DFT results

Rb₂K₄S₃ (space group C2/m, no. 12) by r2SCAN → total magnetic moment per formula unit 0.00 μB
SBr₂ (sulfur dibromide) (space group Cc, no. 9) by r2SCAN+D4 → total magnetic moment per formula unit 0.00 μB